Mg$_2$Cd$_3$TeSe$_4$ (I$\bar{4}$m2)
functional: r2SCAN+rVV10
K$_0$: 50 GPa

KTlHgSe$_2$ (Pccm)
functional: r2SCAN+rVV10
calculated direct gap E$_g$^dir: 1.76 eV
calculated band gap in the presence of spin-orbit coupling: 1.59 eV

SrS$_3$ (P$\bar{4}$2$_1$m)
functional: r2SCAN shifted to the HSE06 gap
ordinary index n$_o$ at 589 nm (E ⊥ c): 2.61
index of refraction along c at a wavelength of 589 nm: 2.41

K$_3$OsNb$_2$O$_9$ (P4/mmm)
functional: r2SCAN meta-GGA
net magnetic moment per magnetic atom with unconstrained spin directions: 0.00 μB